First-principles data

compound; space group; case; method; remark; migration barrier (within the (0 0 1) plane) [eV]
stannous oxide; P4/nmm, tetragonal; Cr interstitial migration, tetragonal, neutral charge state, unpaired electrons: 2; hybrid DFT (HSE06); "At the lowest form or the saddle a carrier is only weakly bound, and spreads over much of the supercell; If the spin changes on the way, to 4 unpaired electrons, the barrier in r2SCAN in the smaller cell could be as low as 1.52 eV"; 2.13